Computed values

Q: What does hybrid DFT (HSE06) give for interstitial helium (He<sub>i</sub>) diffusion in alumina (Al<sub>2</sub>O<sub>3</sub>) (No. 12) (θ-phase, q = 0)?
A: The migration barrier (along [0 1 0]) is 0.81 eV.

Task: estimate the hybrid DFT (HSE06) result for In migration by the interstitial mechanism in Si (Fd-3m) (diamond-cubic, charge +1).
Answer: migration barrier (in all three dimensions) 1.26 eV

Q: What does hybrid DFT (HSE06) give for interstitial nitrogen (N<sub>i</sub>) diffusion in zirconia (ZrO<sub>2</sub>) (No. 14) (monoclinic, q = +3)?
A: The migration barrier (within the (1 0 0) plane) is 1.51 eV.

Task: estimate the DFT (r2SCAN) result for Be migration by the interstitial mechanism in WSe2 (P63/mmc) (bulk 2H, charge +2).
Answer: migration barrier (within the (0 0 1) plane) 0.79 eV and upper bound on the migration barrier (in all three dimensions) 2.74 eV

Task: estimate the DFT (r2SCAN) result for diffusion of titanium-site magnesium via titanium vacancies in titanium disilicide (TiSi<sub>2</sub>) (No. 70) (C54) (remark: 1 of the search's elastic bands or relaxations gave no result, which could hide a lower path).
Answer: migration barrier (in all three dimensions) 4.07 eV and top of the highest hop in which the guest moves 2.85 eV

Task: estimate the r2SCAN on a learned potential's paths result for silicon diffusion via vacancies in Ti<sub>8</sub>GeSi<sub>7</sub> (No. 2) (path: the easiest).
Answer: migration barrier 1.02 eV

Task: estimate the DFT (r2SCAN) result for interstitial platinum (Pt<sub>i</sub>) diffusion in germanium dioxide (GeO<sub>2</sub>) (No. 136) (rutile, q = +2).
Answer: migration barrier (along [0 0 1]) 1.52 eV and upper bound on the migration barrier (in all three dimensions) 1.70 eV

Task: estimate the RPA+ on HSE06's orbitals result for Th migration by the vacancy mechanism in ThO2 (fluorite-type, charge -4) (remark: not checked against measurements).
Answer: migration barrier (one hop, over the shortest distance, 3.96 Å) 5.79 eV

Task: estimate the HSE06 on a learned potential's paths result for phosphorus diffusion via vacancies in palladium diphosphide (PdP<sub>2</sub>) (No. 15) (path: the easiest).
Answer: migration barrier 1.05 eV

Task: estimate the hybrid DFT (HSE06) result for interstitial argon (Ar<sub>i</sub>) diffusion in zinc telluride (ZnTe) (No. 216) (zinc-blende, q = 0).
Answer: migration barrier (in all three dimensions) 0.91 eV

Q: What does DFT (r2SCAN) give for interstitial copper (Cu<sub>i</sub>) diffusion in aluminum arsenide (AlAs) (zinc-blende, q = +1)?
A: The migration barrier (in all three dimensions) is 0.37 eV.

Q: What does DFT (r2SCAN) give for interstitial palladium (Pd<sub>i</sub>) diffusion in silica (SiO<sub>2</sub>) (No. 154) (α-quartz, q = 0)?
A: The migration barrier (along [0 0 1]) is 0.06 eV and the upper bound on the migration barrier (in all three dimensions) is 0.31 eV.

Task: estimate the DFT (r2SCAN) result for interstitial manganese (Mn<sub>i</sub>) diffusion in lanthanum aluminate (LaAlO<sub>3</sub>) (No. 167) (rhombohedral, q = +2, unpaired electrons: 3).
Answer: migration barrier (in all three dimensions) 2.48 eV

Q: What does hybrid DFT (HSE06) give for interstitial hafnium (Hf<sub>i</sub>) diffusion in beryllium oxide (BeO) (No. 186) (wurtzite, q = +2)?
A: The migration barrier (within the (0 0 1) plane) is 2.14 eV.

Task: estimate the DFT (r2SCAN) result for interstitial magnesium (Mg<sub>i</sub>) diffusion in scandium oxide (Sc<sub>2</sub>O<sub>3</sub>) (bixbyite, q = +2) (remark: 1 of the search's elastic bands or relaxations gave no result, which could hide a lower path; this method missed its lab check).
Answer: migration barrier (in all three dimensions) 1.61 eV

Q: What does DFT (r2SCAN) give for diffusion of cobalt-site platinum via cobalt vacancies in cobalt disilicide (CoSi<sub>2</sub>) (No. 225) (fluorite-type)?
A: The migration barrier (in all three dimensions) is 2.98 eV.

Task: estimate the r2SCAN on a learned potential's paths result for gallium diffusion via vacancies in intermetallic PrCuGa<sub>3</sub> (No. 107) (path: the easiest).
Answer: migration barrier 0.47 eV

Q: What does DFT (r2SCAN) give for Ti migration by the interstitial mechanism in HfSiO4 (zircon-type, charge +2, unpaired electrons: 2) (remark: this method missed its lab check)?
A: The migration barrier (along [0 0 1]) is 0.29 eV.

Q: What does hybrid DFT (HSE06) give for interstitial sodium (Na<sub>i</sub>) diffusion in indium gallium arsenide (InGaAs<sub>2</sub>) (No. 115) (ordered zinc-blende, q = +1)?
A: The migration barrier (within the (0 0 1) plane) is 0.81 eV.

Task: estimate the RPA+ on HSE06's orbitals result for interstitial zinc (Zn<sub>i</sub>) diffusion in gallium arsenide (GaAs) (zinc-blende, q = 0) (remark: The program warned of gap_may_close).
Answer: migration barrier (in all three dimensions) 1.27 eV

Q: What does CCSD(T) embedded in RPA+ give for Mo migration by the interstitial mechanism in C (diamond-cubic, charge 0) (remark: At the highest saddle the closed shell isn't the lowest electronic state; The program warned of excitonic_instability)?
A: The migration barrier (in all three dimensions) is 4.24 eV.

Q: What does hybrid DFT (HSE06) give for interstitial hafnium (Hf<sub>i</sub>) diffusion in tin monoxide (SnO) (No. 129) (tetragonal, q = +2) (remark: r2SCAN's barrier changed by +0.37 eV from the smaller supercell to the larger, so it may not be converged in the cell's size; In r2SCAN a form with the displaced host atom further from the guest, or the host further rearranged, lies up to 0.5 eV below the lowest compact form)?
A: The migration barrier (within the (0 0 1) plane) is 2.36 eV.

Task: estimate the hybrid DFT (HSE06) result for diffusion of oxygen-site chlorine via oxygen vacancies in tin dioxide (SnO<sub>2</sub>) (rutile, q = +1) (remark: The lowest form has the vacancy as far from the guest as the definition allows, so they may repel, and be kept together only by the definition; this method missed its lab check).
Answer: migration barrier (along [0 0 1]) 3.66 eV

Q: What does DFT (r2SCAN) give for interstitial platinum (Pt<sub>i</sub>) diffusion in zirconium silicate (ZrSiO<sub>4</sub>) (No. 141) (zircon-type, q = 0)?
A: The migration barrier (along [0 0 1]) is 0.75 eV and the upper bound on the migration barrier (in all three dimensions) is 2.66 eV.

Task: estimate the hybrid DFT (HSE06) result for Cu migration by the interstitial mechanism in LiTaO3 (rhombohedral, charge +1) (remark: this method missed its lab check).
Answer: migration barrier (within the (0 0 1) plane) 0.76 eV

Task: estimate the DFT (r2SCAN) result for interstitial cobalt (Co<sub>i</sub>) diffusion in disilicon dinitride oxide (Si<sub>2</sub>N<sub>2</sub>O) (orthorhombic, q = +1, unpaired electrons: 2) (remark: this method missed its lab check).
Answer: migration barrier (along [0 0 1]) 0.29 eV

Q: What does DFT (r2SCAN) give for interstitial hydrogen (H<sub>i</sub>) diffusion in HZO (HfZrO<sub>4</sub>) (No. 7) (ordered ferroelectric, q = -1)?
A: The migration barrier (along [0 0 1]) is 0.74 eV, the upper bound on the migration barrier (within the (0 1 0) plane) is 1.85 eV and the upper bound on the migration barrier (in all three dimensions) is 1.98 eV.

Task: estimate the CCSD(T) embedded in RPA+ result for interstitial chromium (Cr<sub>i</sub>) diffusion in silicon carbide (SiC) (4H, q = +1, unpaired electrons: 1) (remark: If the spin changes on the way, to 3 unpaired electrons, the barrier in r2SCAN could be as low as 3.01 eV; If the spin changes on the way, to 3 unpaired electrons, the barrier in HSE06 could be as low as 3.01 eV; If the spin changes on the way, to 5 unpaired electrons, the barrier in r2SCAN in the smaller cell could be as low as 3.12 eV; this method missed its lab check).
Answer: migration barrier (within the (0 0 1) plane) 3.54 eV

Q: What does hybrid DFT (HSE06) give for Br migration by the interstitial mechanism in WS2 (P63/mmc) (bulk 2H, charge -1) (remark: r2SCAN's barrier changed by -0.40 eV from the smaller supercell to the larger, so it may not be converged in the cell's size)?
A: The migration barrier (within the (0 0 1) plane) is 1.40 eV.

Q: What does r2SCAN on a learned potential's paths give for O migration by the vacancy mechanism in Sr2SnO4 (Cmce) (charge: -2, path: the easiest)?
A: The migration barrier is 0.46 eV.

Q: What does r2SCAN on a learned potential's paths give for iridium diffusion via vacancies in face-centered cubic iridium (path: the easiest)?
A: The migration barrier is 2.66 eV.

Task: estimate the r2SCAN on a learned potential's paths result for carbon diffusion via vacancies in tungsten nickel carbide (W<sub>4</sub>Ni<sub>2</sub>C) (No. 227) (path: the easiest).
Answer: migration barrier 3.30 eV